At the r²SCAN level, Y3BiRu4O14 in R-3m shows a Curie Weiss temperature of -466 K.